Formula; Symmetry; Theory; Remark; Result
ZnCsP; P6_3/mmc; MACE-MPA-0 (machine-learned potential); -; "volume of the unit cell 178.9 Å³; number of atoms in the cell 6"
Sc2YLaSb2; Imma; DFT (PBEsol); -; "cell volume (Z = 4) 628.8 Å³; volume per atom 26.20 Å³"
BeCdH2F2; Cmmm; PBE+D3(BJ); -; "unit cell volume 143.8 Å³; number of atoms in the cell 12"
V3Mo4; I4/mmm; r2SCAN meta-GGA; -; "volume of the conventional unit cell (Z = 2) 203.7 Å³; volume per atom 14.55 Å³"
TiC2; P6/mmm; PET-OMat-S (machine-learned potential); doubtful: it relaxed to a cell whose proportions differ from the given one's by over 8%; cell volume (3 atoms) 25.36 Å³
monoclinic Cu2GeS3; -; optB86b-vdW; -; "volume of the conventional unit cell 444.0 Å³; number of formula units Z 4"
Fe4ErGe2; Pnnm; r2SCAN meta-GGA; -; "unit cell volume 207.6 Å³; number of atoms in the cell 14"
LaNiIn6; P4/mmm; r2SCAN meta-GGA; -; volume of the unit cell (Z = 1) 194.2 Å³
AgBS2; I-42d; HSE06 hybrid DFT; -; conventional cell volume (Z = 4) 257.9 Å³
InAg2AsSe4; P1; r2SCAN+rVV10; -; "unit cell volume 181.8 Å³; number of atoms in the cell 8"
ZnMgTe2; P3m1; PET-OMat-S+D3(BJ) (machine-learned potential); -; "unit cell volume 366.4 Å³; number of formula units Z 3"
Ga2In2YN5; Imm2; DFT (PBEsol); -; "unit cell volume 283.2 Å³; number of formula units Z 2"